Computed values

ScRhIr2B2 (Cmmm, no. 65) by r²SCAN (remark: metallic, and in good metals electrons carry most of the heat) → Pugh ratio (K/G) 1.98, longitudinal acoustic velocity 6.01 km/s, transverse sound velocity 3.30 km/s, Debye-averaged speed of sound 3.68 km/s, characteristic Debye temperature Θ 469 K, minimum lattice contribution to the thermal conductivity 1.3 W m-1 K-1